Computed values

compound	symmetry	functional	refractive index nb at 589 nm	refractive index nearly perpendicular to (100) at a wavelength of 589 nm	n (λ = 589 nm, E at 6° to c)
C4H2CoN2O5S	P2_1	r2SCAN+rVV10 shifted to the HSE06 gap	1.84	1.85	2.09